In4SbTe3 (Pm-3m) was studied in r²SCAN+rVV10, where its magnetic moment equals 0.00 μB per formula unit.
Within r²SCAN, BaTaReO7 (R-3) is found to have a total spin moment of 0.00 μB/formula unit.
H2Si2CO3 (C2) was studied in GGA-PBE, where its net moment equals 0.00 μB/formula unit.
Within r²SCAN+rVV10, CsDyZnTe3 (Cmcm) (remark: 4f moments left out) is found to have a total spin moment of 0.00 μB/formula unit.
V5Ru (Cmmm) was studied in r²SCAN, where its magnetic moment equals 0.30 μB per formula unit.
CrTeO3F (P21/c) was studied in PBE+U (remark: another spin order may be lower), where its total magnetic moment per formula unit equals 3.0 μB.
VIr2Ga (Fm-3m) was studied in LDA (remark: other calculations of this phase find no net moment), where its magnetic moment equals 1.71 μB/formula unit.
Within r²SCAN, TaRu2Be (Fm-3m) is found to have a net magnetic moment of 0.00 μB per formula unit.